{"compound": "NbS", "space_group": "P4/nmm", "method": "SevenNet-0 (machine-learned potential)", "conventional cell volume (Z = 2) [Å³]": 65.61, "volume per atom [Å³]": 16.40}
{"compound": "CuNb₂O₆", "space_group": "P4₂/mnm", "method": "r2SCAN meta-GGA", "conventional cell volume (18 atoms) [Å³]": 204.7}
{"compound": "CsTlBr₂", "space_group": "R3̄m", "method": "r2SCAN meta-GGA", "conventional cell volume (hexagonal axes, 12 atoms) [Å³]": 512.4}
{"compound": "Rb₂MnCl₅", "space_group": "P4/nmm", "method": "r²SCAN+U+rVV10", "conventional cell volume [Å³]": 467.4, "number of atoms in the cell": 16, "volume per atom [Å³]": 29.21}